{"compound": "triclinic PdAgCl2F4", "space_group": "#2", "method": "r2SCAN", "distance to the convex hull [meV/atom]": 34, "atomisation energy per atom [eV/atom]": 2.73, "density of states at the Fermi level [per eV per atom]": 0.26, "unenhanced Sommerfeld coefficient γ [mJ/(mol K²)]": 4.96, "density [g cm⁻³]": 4.69}
{"compound": "BaAu5In", "space_group": "I-4m2", "method": "r2SCAN", "distance to the convex hull [meV/atom]": 21, "atomisation energy per atom [eV/atom]": 3.55, "density of states at the Fermi level [per eV per atom]": 0.25, "unenhanced Sommerfeld coefficient γ [mJ/(mol K²)]": 4.20, "density [g cm⁻³]": 13.57, "DFT+SOC formation energy [eV/atom]": -0.459}
{"compound": "tetragonal Au2MgY3", "space_group": "#123", "method": "r2SCAN", "distance to the convex hull [meV/atom]": 74, "atomisation energy per atom [eV/atom]": 4.14, "density of states at the Fermi level [per eV per atom]": 0.67, "unenhanced Sommerfeld coefficient γ [mJ/(mol K²)]": 9.42, "density [g cm⁻³]": 7.70, "DFT+SOC formation energy [eV/atom]": -0.668}
{"compound": "orthorhombic NiCoSi", "space_group": "#62", "method": "r2SCAN", "distance to the convex hull [meV/atom]": 6, "atomisation energy per atom [eV/atom]": 5.10, "density of states at the Fermi level [per eV per atom]": 0.53, "unenhanced Sommerfeld coefficient γ [mJ/(mol K²)]": 3.75, "density [g cm⁻³]": 7.58}
{"compound": "tetragonal Ga2CuPd9", "space_group": "#123", "method": "r2SCAN", "distance to the convex hull [meV/atom]": 63, "atomisation energy per atom [eV/atom]": 4.18, "density of states at the Fermi level [per eV per atom]": 0.95, "unenhanced Sommerfeld coefficient γ [mJ/(mol K²)]": 26.9, "density [g cm⁻³]": 11.09}
{"compound": "La3CTe", "space_group": "Pnma", "method": "r²SCAN+rVV10", "distance to the convex hull [meV/atom]": 0.0, "atomisation energy per atom [eV/atom]": 5.46, "density of states at the Fermi level [per eV per atom]": 0.39, "unenhanced Sommerfeld coefficient γ [mJ/(mol K²)]": 4.60, "density [g cm⁻³]": 6.67, "DFT+SOC formation energy [eV/atom]": -0.883}
{"compound": "cubic ZrSc3O", "space_group": "#221", "method": "r2SCAN", "lowest q = 0 optical phonon frequency ν_opt (minus sign if imaginary) [cm-1]": 160.0, "mean linear expansion coefficient α at 300 K [×10⁻⁶ K⁻¹]": 10.70, "Grüneisen parameter at 300 K": 1.386, "heat capacity at constant pressure (300 K) [J/(mol K)]": 121.15, "entropy at 298.15 K [J/(mol K)]": 153.15}
{"compound": "monoclinic ZnTaTi3", "space_group": "#12", "method": "r2SCAN", "distance to the convex hull [meV/atom]": 67, "atomisation energy per atom [eV/atom]": 4.74, "density of states at the Fermi level [per eV per atom]": 0.87, "unenhanced Sommerfeld coefficient γ [mJ/(mol K²)]": 10.25, "density [g cm⁻³]": 7.69, "DFT+SOC formation energy [eV/atom]": -0.045}
{"compound": "MnAl6", "space_group": "Cmcm", "system": "-2.4% uniaxial strain along [010]", "method": "PBEsol+DMFT", "Sommerfeld coefficient γ [mJ/(mol K²)]": 5.621}
{"compound": "tetragonal CrDyO4", "space_group": "#98", "method": "r²SCAN+U", "constant-volume heat capacity at 50 K [J/(mol K)]": 19.2, "constant-volume heat capacity at 100 K [J/(mol K)]": 52.2, "constant-volume heat capacity at 200 K [J/(mol K)]": 92.4, "constant-volume heat capacity at 298 K [J/(mol K)]": 112.8, "constant-volume heat capacity at 600 K [J/(mol K)]": 136.8, "constant-volume heat capacity at 1000 K [J/(mol K)]": 144.6}
{"compound": "MgIr2Cu", "space_group": "C2/m", "method": "r2SCAN", "distance to the convex hull [meV/atom]": 122, "atomisation energy per atom [eV/atom]": 5.09, "density of states at the Fermi level [per eV per atom]": 0.74, "unenhanced Sommerfeld coefficient γ [mJ/(mol K²)]": 7.00, "density [g cm⁻³]": 13.95, "DFT+SOC formation energy [eV/atom]": -0.145}
{"compound": "amorphous Cu64Y23Ti13", "method": "r2SCAN", "remark": "a learned potential made the glass", "density of states at the Fermi level [per eV per atom]": 0.69, "γ_band [×10⁻⁴ k_B/K per atom]": 1.9}
{"compound": "monoclinic In2AuPd6", "space_group": "#12", "method": "r2SCAN", "distance to the convex hull [meV/atom]": 50, "atomisation energy per atom [eV/atom]": 4.05, "density of states at the Fermi level [per eV per atom]": 0.39, "unenhanced Sommerfeld coefficient γ [mJ/(mol K²)]": 8.37, "density [g cm⁻³]": 12.09, "DFT+SOC formation energy [eV/atom]": -0.407}
{"compound": "B2 RuAl", "space_group": "Pm-3m", "method": "PET-OMAD-S (machine-learned potential)", "mean linear expansion coefficient α at 300 K [×10⁻⁶ K⁻¹]": 8.260, "Grüneisen parameter at 300 K": 1.810, "heat capacity at constant pressure (300 K) [J/(mol K)]": 44.98, "entropy at 298.15 K [J/(mol K)]": 51.16}
{"compound": "melt-quenched amorphous Fe0.69W0.05B0.26", "method": "r2SCAN", "remark": "a learned potential made the glass", "vibrational entropy S_vib at 300 K [k_B per atom]": 2.89, "zero-point energy [meV/atom]": 52.7}
{"compound": "Mo2IrNiGe2", "space_group": "P-4m2", "system": "(001) surface, 12.6 Å film", "method": "PBEsol+DMFT", "Sommerfeld coefficient γ [mJ/(mol K²)]": 36.108}